Simulation summary

Nb10FeCo [I4/mmm] | HSEsol | calculated energy band gap: 0.00 eV
HgMgTe (Hg content 88.6%) [F-43m, no. 216], random solid solution | HSE06 | calculated energy band gap: 0.28 eV
K2TeBrCl5 [I4mm, no. 107], -1.2% axial strain in the [100] direction | GW (G₀W₀@r2SCAN) | calculated energy band gap: 3.98 eV
hexagonal VBaSe3 | HSE06 | calculated energy band gap: 0.00 eV
Li3In2P3O12 [P21/c, no. 14] | HSE06 | calculated energy band gap: 5.86 eV
NiNbHfP [P21/m, no. 11] | r2SCAN | calculated energy band gap: 0.00 eV
HgPbAg2Cl6 [R3, no. 146] | HSE06 | calculated energy band gap: 3.00 eV
AuCuTeSe3 [P21/m, no. 11] | HSE06 | calculated energy band gap: 0.33 eV
K4CuAgSbBi [Cm], +1.5% uniaxial strain along [001], other dimensions held | HSE06 | calculated energy band gap: 1.49 eV
Ac2O3 [P-3m1, no. 164], P = 12 GPa | PBEsol+SOC | calculated energy band gap: 3.52 eV
AlLuB2O6 [R-3, no. 148], +2.4% biaxial strain in (0001), no Poisson relaxation | LDA | calculated energy band gap: 5.48 eV
AlIn3As2P2 [Cmm2, no. 35] | PBEsol | calculated energy band gap: 0.63 eV
Au4Ca2K [I4/mmm, no. 139] | PBEsol | calculated energy band gap: 0.00 eV
spinel Fe2GeO4 | r2SCAN+D4 | calculated energy band gap: 0.00 eV; vs experimental value: optical gap 2.3 eV (spinel, single crystal, approximate, optical absorption edge)
In2Pd4Sr3 [C2/m, no. 12] | r2SCAN | calculated energy band gap: 0.00 eV
Ag2BaSi [R3m, no. 160] | HISS | calculated energy band gap: 0.00 eV